First-principles data

According to SevenNet-0 (machine-learned potential), Cu2TiN2 (P-3m1) has a conventional cell volume (5 atoms) of 52.05 Å³.
At the r²SCAN level, Ir4ZnAl3 (Pmmm) shows a cell volume V of 107.3 Å³, a number of formula units Z of 1 and a volume per atom of 13.41 Å³.
At the HISS level, CuGeSbTe (R3m) shows a cell volume V (hexagonal axes, Z = 3) of 323.2 Å³ and a volume per atom of 26.93 Å³.
At the PBEsol+U+D3(BJ)-ATM level, LuScCu2O2Se2 (P4mm) shows a unit cell volume (8 atoms) of 115.9 Å³ and a volume per atom of 14.49 Å³.